DFT-r2SCAN gives ZrTi2S in Cmcm a distance to the convex hull of 0.0 meV atom⁻¹, an E_coh per atom of 5.48 eV atom⁻¹, a DOS(EF) of 0.62 per eV per atom, a bare Sommerfeld coefficient of 5.84 mJ/(mol K²) and a theoretical density of 5.56 g/cm3.
DFT-r2SCAN predicts that BaGa3Sn in I4mm has a distance to the convex hull of 18 meV atom⁻¹, an E_coh per atom of 3.23 eV atom⁻¹, a DOS(EF) of 0.23 per eV per atom, a bare Sommerfeld coefficient of 2.70 mJ/(mol K²), a theoretical density of 6.19 g/cm3 and a formation energy with SOC of -0.469 eV atom⁻¹.
DFT-r2SCAN predicts that Zr3RhPt2In2Al in Amm2 has a distance to the convex hull of 2 meV atom⁻¹, an E_coh per atom of 5.64 eV atom⁻¹, a DOS(EF) of 0.38 per eV per atom, a bare Sommerfeld coefficient of 8.10 mJ/(mol K²), a theoretical density of 10.06 g/cm3 and a formation energy with SOC of -0.950 eV atom⁻¹.
Measurements on As (R-3m) find a standard entropy of 35.1 J/(mol K) (α (grey), 298.15 K). r2SCAN+rVV10 predicts that alpha-As has a phonon contribution to the entropy (T = 50 K) of 4.4 J/(mol K), a phonon contribution to the entropy (T = 100 K) of 13.1 J/(mol K), a phonon contribution to the entropy (T = 200 K) of 26.9 J/(mol K), a phonon contribution to the entropy (T = 298 K) of 36.1 J/(mol K), a phonon contribution to the entropy (T = 600 K) of 53.1 J/(mol K) and a phonon contribution to the entropy (T = 1000 K) of 65.7 J/(mol K).